Simulation summary

At the r2SCAN level, SrPdGe2 [Cmcm] shows a states at the Fermi level per eV per atom of its element (Sr 4d) of 0.36, a states at the Fermi level per eV per atom of its element (Pd 4d) of 0.30, a states at the Fermi level per eV per atom of its element (Ge 4s) of 0.062 and a states at the Fermi level per eV per atom of its element (Ge 4p) of 0.45.

According to r2SCAN+D3(BJ)-ATM, Zn3Cd3S2Se4 [P3m1, No. 156] (remark: without LO-TO splitting) has a top optical phonon of 325 cm-1.

At the HSE06 level, Mn2O3Br [Pnma, No. 62] shows a theoretical band gap of 1.60 eV.

According to HSE06 + SOC, mobile electrons in AlCdSbTe [R3m, No. 160] has a Seebeck coefficient at 600 K (doping 1e+18 per cm³) of -334 μV/K, a Seebeck coefficient at 600 K (doping 1e+19 per cm³) of -188 μV/K and a Seebeck coefficient at 600 K (doping 1e+20 per cm³) of -148 μV/K.

At the r2SCAN level, Cs2SiF6 [Fm-3m] shows a theoretical band gap of 8.09 eV.

According to r2SCAN, tribarium tungstate [R-3, No. 148] (for T = 300 K) has a lattice thermal conductivity (a) of 2.8 W/(m K), a lattice thermal conductivity (b) of 2.8 W/(m K) and a lattice thermal conductivity (c) of 2.5 W/(m K).

At the r2SCAN level, BaAg4Sn [F-43m] shows a plasma frequency of 0.43 eV, a rms Fermi velocity of 2.86 ×10⁵ m/s and a resistivity times mean free path of 836 ×10⁻¹⁶ Ω m².

At the r2SCAN level, BiGd2N [P4/nmm, No. 129] shows an elongation of the equilibrium shape of 1, a flatness of the equilibrium shape of 2.08, a share of the equilibrium shape on its main form of face of 52 %, a mean surface energy of the equilibrium shape of 0.62 J/m², a formation energy of a 5 nm particle of -1.288 eV per atom and a sphericity of the equilibrium shape of 0.80.